Computed values

HfMnPt<sub>2</sub> (I4/mmm) was studied in SevenNet-l3i5 (machine-learned potential), where its volume equals 16.4 Å³ per atom.
Within GGA-PBEsol, Mg<sub>3</sub>SnSe<sub>4</sub> (I-42m) is found to have a lowest optical phonon at the zone centre (negative if imaginary) of 45.06 cm⁻¹, a mean electronic relative permittivity of 6.325, a long-wavelength refractive index (mean over directions) of 2.515 and a birefringence (extraordinary less ordinary index) of -0.098.
a (1 0 0)-oriented RbSnCl<sub>3</sub> surface (P2<sub>1</sub>/m) (16.5 Å film) was studied in GGA-PBEsol, where its surface energy equals 0.13 J/m².
C<sub>6</sub>H<sub>12</sub>N<sub>2</sub>S<sub>4</sub> (P-1) was studied in TASK (remark: doubtful), where its mean electron effective mass equals 0.73 electron masses.
Within r²SCAN, Ti<sub>3</sub>Zn<sub>2</sub>N (P4<sub>1</sub>32) is found to have a theoretical band gap of 0.00 eV.
LaNiGe<sub>3</sub> (I4mm) was studied in r²SCAN, where its reflectance (450 nm) equals 54 %, its reflectance (550 nm) equals 59 %, its reflectance (633 nm) equals 60 % and its reflectance (650 nm) equals 61 %.
Within r²SCAN, Sn3O(PO4)3 (P21/m) is found to have a states at the Fermi level of 0.081 per eV per atom.
Within PBEsol+DMFT, Mn<sub>2</sub>Ru<sub>5</sub>RhGa<sub>4</sub> (Cm) (+3% biaxial strain in the (010) plane, other dimensions held) (remark: not the ground state) is found to have a largest lasting moment of a d shell in the paramagnet of 3.218 μB and a largest instantaneous moment of a d shell of 3.471 μB.